Computed values

formula & space group & method & minimum Sc–Sc interatomic distance [angstrom] & closest Sc–Al contact distance [angstrom] \\
\hline
Sc$_5$Al & Cmmm & r²SCAN & 3.12 & 3.13 \\